Simulation summary

C14 Ti<sub>2</sub>Ni<sub>3</sub>Si / PET-OMat, by thermodynamic integration / melting temperature from a universal interatomic potential 1334 K / latent heat of fusion (universal MLIP) 107.4 kJ/mol / volume change on melting (universal potential) 4.0 %